First-principles data

Ti6Si2B (P-62m)
functional: r2SCAN
electron phonon coupling lambda: 0.20
three lowest branches share of lambda: 22 %
superconducting temperature: 0.00 K
superconducting temperature anisotropic: 0.00 K
Sommerfeld coefficient with phonon enhancement: 12 mJ/(K² mol of formula units)
states of both spins at Fermi level: 0.49 per eV per atom